DFT results

Formula  Space group  Functional  Energy relative to the composition-weighted average of Li2ZnBr4 and Li2ZnCl4 in their P-42m forms [meV/atom]
Li2ZnBr3Cl  Cm  vdW-DF-cx  1.702